formula & space group & method & result \\
\hline
tetragonal Sr3Al10Si2 & I4/mmm & DFT (r2SCAN) & unit cell volume (30 atoms) 646.2 Å³; volume per atom 21.54 Å³ \\
NaSrAs & F-43m & SCAN+rVV10 & unit cell volume 368.4 Å³; number of atoms in the cell 12 \\
CrRu8 & I4/mmm & DFT-PBEsol & unit cell volume 237.3 Å³; number of formula units Z 2 \\
monoclinic C22H17N & C2 & rVV10 & unit cell volume 747.2 Å³; number of atoms in the cell 80 \\